Calculated properties

[r2SCAN+D3(BJ)] Sr₃Ag₂Zn (P2/m): DOS near E_F (about ±0.4 eV) = 0.718 states/eV per atom
[r2SCAN] BaGd2Si3O10 (P21/m): 5p orbital population per Ba atom (occupied states) = 5.9, occupied Ba 5p band center relative to the valence band maximum = -10.40 eV, 5d orbital population per Gd atom (occupied states) = 1.1, occupied Gd 5d band center relative to the valence band maximum = -2.77 eV, 4f orbital population per Gd atom (occupied states) = 7.1, occupied Gd 4f band center relative to the valence band maximum = -1.96 eV
[r2SCAN] PdAl3 (Pnma): V_zz(Pd) = 1.44 ×10²¹ V/m², Pd quadrupolar asymmetry parameter η_Q = 0.35, Pd quadrupolar coupling constant C_Q (absolute value) = 22.9 MHz, frequency of the uppermost Pd NQR line = 6.72 MHz
[r2SCAN + SOC] Ta₂NiRuSn₂ (I4̄2d), free carriers (electrons) (remark: The undoped crystal's own electrons and holes change the coefficient by 10 μV/K or more up to 10¹⁹ per cm³ at 600 K and up to 10¹⁹ at 900 K, and the second set's often at heavier doping and lower temperature too. Those values hang on the gap, and on giving electrons and holes the same relaxation time. HSE06 gives these bands a gap of 0.64 eV): thermopower S with 1e+18 carriers/cm³ at room temperature = -512 μV K⁻¹, thermopower S with 1e+19 carriers/cm³ at room temperature = -317 μV K⁻¹, thermopower S with 1e+20 carriers/cm³ at room temperature = -140 μV K⁻¹, thermopower S with 1e+21 carriers/cm³ at room temperature = -40 μV K⁻¹
[r2SCAN+U] (001)-oriented high-temperature tetragonal La₂NiO₄ surface, O-terminated, with La beneath: calculated band gap energy at the crystal face = 1.73 eV
[r2SCAN+rVV10] Tl2PaSn2S6 (C2/m): V_zz(Tl) = -8.52 ×10²¹ V/m², Tl quadrupolar asymmetry parameter η_Q = 0.12, V_zz(Sn) = 1.08 ×10²¹ V/m², Sn quadrupolar asymmetry parameter η_Q = 0.23
[r2SCAN] LaAu₂Sn₂ (I4/mmm): maximum ρλ over the transport axes = 77.2 ×10⁻¹⁶ Ω m²
[r2SCAN+U and HSE06] Co3AsO8 (C2/m): total (electronic + ionic) dielectric constant = 11.4
[r2SCAN+U] MnFe₂F₆ (P4₂/mnm): r.m.s. amplitude of thermal vibration of Mn along the c-axis at T = 298 K = 0.084 Å, u_rms of Mn perpendicular to c at 298 K = 0.094 Å, r.m.s. amplitude of thermal vibration of Fe along the c-axis at T = 298 K = 0.080 Å, u_rms of Fe perpendicular to c at 298 K = 0.089 Å, r.m.s. amplitude of thermal vibration of F along the c-axis at T = 298 K = 0.099 Å, u_rms of F perpendicular to c at 298 K = 0.124 Å
[r2SCAN] RbTaWO₆ (Ima2): m_h* along a = 1.4 mₑ, m_h* (∥ b) = 3.8 mₑ, m_h* along c = 7.0 mₑ
[r2SCAN+rVV10] Im-3m Cr(100) on I-42m Ag2BaGeS4(001): shortest distance across the interface = 2.33 Å, interface dipole barrier = -1.42 eV
[PBEsol] Ca₃SbBrCl₂ (P4/mmm): formation energy = -1.87 eV atom⁻¹
[HSE06 + SOC] C26H32N4O8Zn (P-1), holes (remark: The holes are so heavy that they may hop rather than move in bands, which the calculation assumes): thermopower S with 1e+18 carriers/cm³ at room temperature = 696 μV K⁻¹, thermopower S with 1e+19 carriers/cm³ at room temperature = 498 μV K⁻¹, thermopower S with 1e+20 carriers/cm³ at room temperature = 297 μV K⁻¹, thermopower S with 1e+21 carriers/cm³ at room temperature = 71 μV K⁻¹
[r2SCAN + SOC] In2HfS3 (P21/m) (remark: The undoped crystal's own electrons and holes change the coefficient by 10 μV/K or more up to 10¹⁹ per cm³ at 300 K, up to 10²⁰ at 600 K and up to 10²⁰ at 900 K, and the second set's often at heavier doping and lower temperature too. Those values, of which some even have their sign reversed, hang on the gap, and on giving electrons and holes the same relaxation time. r2SCAN usually makes a gap too narrow. HSE06 gives these bands a gap of 0.11 eV): S (undoped, highest-σ direction, 300 K) = 136 μV K⁻¹, S (undoped, highest-σ direction, 600 K) = 92 μV K⁻¹, S (undoped, highest-σ direction, 900 K) = 76 μV K⁻¹, 300 K undoped thermopower along the axis of second-highest σ = -187 μV K⁻¹, 600 K undoped thermopower along the axis of second-highest σ = -171 μV K⁻¹, 900 K undoped thermopower along the axis of second-highest σ = -170 μV K⁻¹
[r2SCAN + SOC] ordered In₀.₇₅Ga₀.₂₅N (Cm), positive charge carriers (holes) (remark: The undoped crystal's own electrons and holes change the coefficient by 10 μV/K or more up to 10¹⁹ per cm³ at 600 K and up to 10²⁰ at 900 K, and the second set's often at heavier doping and lower temperature too. Those values, of which some even have their sign reversed, hang on the gap, and on giving electrons and holes the same relaxation time. r2SCAN usually makes a gap too narrow. HSE06 gives these bands a gap of 1.02 eV): (S²σ/τ)_max at room temperature subject to abs(S) ≥ 100 μV/K = 12 ×10¹⁰ W/(m K² s)
[r2SCAN] Sc₃Zr₃RhTe₂ (P6̄2m): N(E_F) with SOC = 0.67 per eV per atom
[r2SCAN] Ca3Rh4Sn4 (I-43m): reflectance at 450 nm = 44 %, reflectance at 550 nm = 46 %, reflectance at 633 nm = 47 %, reflectance at 650 nm = 48 %
[r2SCAN] Zr₂₀Si₁₃ (P2/m): maximum ρλ over the transport axes = 41.3 ×10⁻¹⁶ Ω m²
[r2SCAN+rVV10] SrMg (110)/orthorhombic BaTiO₃ (100): shortest distance across the interface = 2.07 Å, interface dipole barrier = -1.04 eV
[PBEsol] LaZnSi (P6₃/mmc): resistivity–mean free path product in the basal plane = 14.21 10⁻¹⁶ Ω m², out-of-plane (c-axis) ρλ product = 19.37 10⁻¹⁶ Ω m², ν (Hill average) = 0.207, longitudinal wave speed c_L in a polycrystal = 5.292 km s⁻¹, polycrystalline shear wave velocity = 3.216 km s⁻¹, Debye temperature from elastic constants = 379.1 K
[r2SCAN+rVV10 with HSE06 band edges] LiTlS (P4/nmm), Cl on S's site: (0/+) defect level above the top of the valence band = 1.51 eV, (0/+) defect level below the bottom of the conduction band = 0.00 eV
[r2SCAN+rVV10] RbGeBr₃ (Pna2₁): effective mass of electrons = 0.46 mₑ
[r2SCAN+rVV10] TlIn2Br3 (P21/m): m_e* (DOS) = 0.52 mₑ, conduction-band effective DOS at room temperature = 9.4e+18 cm⁻³, CB1–CB2 separation = 0.00 eV, hole eff. mass = 0.85 mₑ, effective hole mass for density of states calculations = 1.7 mₑ, effective density of states in the valence band at room temperature = 5.7e+19 cm⁻³
[r2SCAN+rVV10] SiO₂ (101) (P4₁2₁2)/Si (111): work of separation (WoS) = 2.54 J m-2, shortest distance across the interface = 1.65 Å, interface dipole barrier = 2.44 eV
[HSEsol] inverse spinel NiFe₂O₄ (Imma): calculated E_gap = 2.44 eV
[r2SCAN] ordered BeGeAs₀.₅P₁.₅ (C2): Ge quadrupolar coupling constant C_Q (absolute value) = 2.18 MHz, frequency of the uppermost Ge NQR line = 0.347 MHz, V_zz(As) = -21.5 ×10²¹ V/m², As quadrupolar asymmetry parameter η_Q = 0.60, As quadrupolar coupling constant C_Q (absolute value) = 161 MHz, frequency of the uppermost As NQR line = 85.5 MHz
[r2SCAN] Sc₆In₂O (Fm3̄m): bulk modulus = 82 GPa
[r2SCAN] ordered Ca₂Ga₀.₅Al₀.₅ (F4̄3m): average volume per atom = 30.8 A^3/atom
[r2SCAN] SrBi3Ru4O14 (C2): 6s orbital population per Bi atom (occupied states) = 1.8, barycentre of the filled part of the Bi 6s band referenced to the Fermi energy = -9.38 eV, 6p orbital population per Bi atom (occupied states) = 1.3, barycentre of the filled part of the Bi 6p band referenced to the Fermi energy = -5.00 eV, 4d orbital population per Ru atom (occupied states) = 5.9, barycentre of the filled part of the Ru 4d band referenced to the Fermi energy = -3.72 eV
[r2SCAN] Mn5Si3-type Zr₅Si₃ (P6₃/mcm), 600 K: median mean free path of heat carriers = 48 nm, median speed of heat-carrying phonons = 3.6 km s⁻¹, median lifetime of the phonons responsible for heat conduction = 14 ps
[r2SCAN+rVV10] Ba₃PrInS₆ (R3̄c): effective mass of electrons in the (001) plane = 0.77 mₑ, effective electron mass in the c direction = 0.39 mₑ
[r2SCAN+rVV10] Ba3PN (P63/mmc): formation energy = -0.98 eV atom⁻¹